Simulation summary

When LaZnAl3 (space group I4mm) is calculated with DFT (r2SCAN), the ρλ along the worst axis is 29.8 ×10⁻¹⁶ Ω m².
We ran DFT (r2SCAN) on Zr6RhPt (space group R-3) and found that its hyperbolic window width is 0.00 eV and its mean ε2 over 800–2500 nm (interband only, no Drude term) is 55.
When Zr5W (space group Cm) is calculated with DFT (r2SCAN), the lightness (L*) is 78, the color coordinate a* is 1, the CIELAB b* is 3 and the C*_ab is 3.
When WV (space group Pm-3m) is calculated with DFT (r2SCAN), the volume is 14.4 Å3/atom.
We ran DFT (r2SCAN) on ScAlSi2O7 (space group C2) (remark: without LO-TO splitting) and found that its maximum zone-center phonon frequency (no LO-TO splitting) is 1103 cm⁻¹.
When ordered Ga0.875Al0.125P (space group F-43m) is calculated with DFT (r2SCAN), the ⟨ħω_LO⟩ is 50 meV.
We ran r²SCAN+rVV10 on Sr6Ag2NS (space group P21/c) and found that its mean net atomic charge of Sr from Bader analysis is 1.27 e, its mean net atomic charge of Ag from Bader analysis is -1.98 e, its mean net atomic charge of N from Bader analysis is -2.06 e and its mean net atomic charge of S from Bader analysis is -1.62 e.
When kotulskite (palladium monotelluride) (+1.2% equibiaxial strain in (10-10)) is calculated with hybrid DFT (HSE06), the density of states within about 0.2 eV of the Fermi energy is 0.389 states/eV per atom, the mean Fermi velocity ⟨v_F⟩ is 6.737 10⁵ m/s, the total energy per atom referenced to zero strain is 1.383 meV atom⁻¹ and the mean in-plane normal stress in the tension-positive convention is 0.937 GPa.
When hole transport in Ag2CdSiSe2S2 (space group Fmm2) is calculated with HSE06 with spin–orbit coupling, the Seebeck coefficient S at T = 900 K and doping concentration 1e+18 cm⁻³ is 700 uV/K, the Seebeck coefficient S at T = 900 K and doping concentration 1e+19 cm⁻³ is 502 uV/K, the Seebeck coefficient S at T = 900 K and doping concentration 1e+20 cm⁻³ is 307 uV/K and the Seebeck coefficient S at T = 900 K and doping concentration 1e+21 cm⁻³ is 129 uV/K.
When La3Cu11 (space group Immm) is calculated with DFT (r2SCAN), the plasma frequency is 3.36 eV, the rms band velocity at the Fermi level is 4.33 ×10⁵ m/s, the product of resistivity and mean free path is 20.7 ×10⁻¹⁶ Ω m², the minimum plasma frequency is 2.55 eV, the largest principal plasma frequency is 4.34 eV and the ρ_0λ along the best axis is 13.1 ×10⁻¹⁶ Ω m².
We ran DFT (r2SCAN) on Zr32C31 (space group Pm-3m) and found that its Zr 4d partial density of states at the Fermi level per eV per Zr atom is 0.12 and its C 2p partial density of states at the Fermi level per eV per C atom is 0.15.
We ran r²SCAN+rVV10 on C16H13ClO2S (space group P-1) and found that its formation energy relative to the convex hull is 219 meV atom⁻¹, its atomization energy per atom is 5.07 eV atom⁻¹ and its density is 1.57 g/cc.